Simulation summary

| Formula | Space group | Method | Remark | Result |
|---|---|---|---|---|
| α-CuInSe2 | - | DFT (PBEsol) | - | unit-cell volume (16 atoms) 385.8 Å³ |
| ordered ZnS0.75Te0.25 | I-42m, #121 | Stillinger-Weber (force field) | - | volume of the conventional unit cell 353.6 Å³; number of atoms in the cell 16 |
| Ba5Zn6 | P-6m2, #187 | PET-OMat-S (machine-learned potential) | - | unit-cell volume (11 atoms) 353.4 Å³ |
| MnCo5 | P4/mmm, #123 | PET-OMat-S (machine-learned potential) | - | cell volume V (Z = 1) 64.99 Å³; volume per atom 10.83 Å³ |
| AuCu3-type MgPd3 | - | r2SCAN meta-GGA | - | cell volume (4 atoms) 60.76 Å³; volume per atom 15.19 Å³ |
| BaPO3 | Fm-3m, #225 | r2SCAN meta-GGA | - | unit cell volume 478.7 Å³; number of atoms in the cell 40; volume per atom 11.97 Å³ |
| Cs2Pb2I3Cl2Br | Amm2, #38 | DFT (PBEsol) | - | volume of the unit cell 819.7 Å³; number of formula units Z 2 |
| Cd4SSe3 | Cm | MACE-MPA-0 (machine-learned potential) | - | conventional cell volume 467.8 Å³; number of atoms in the cell 16 |
| CdScS2 | R-3m, #166 | DFT (PBEsol) | - | cell volume (hexagonal axes) 231.6 Å³; number of formula units Z 3 |
| Mg2Hf4CN | P-3m1 | r2SCAN meta-GGA | doubtful | volume of the conventional unit cell (Z = 1) 141.0 Å³ |
| InAl3AsP3 | Amm2, #38 | PET-MAD-S 1.6 (machine-learned potential) | - | unit cell volume 357.4 Å³; number of formula units Z 2 |
| ordered Ta0.5Nb0.5C | P-6m2, #187 | DFT (PBE) | - | volume of the conventional unit cell 44.84 Å³; number of atoms in the cell 4 |